Within r2SCANh, BC2N (space group R3m) is found to have a unit-cell volume (hexagonal axes, Z = 9) of 207.0 Å³.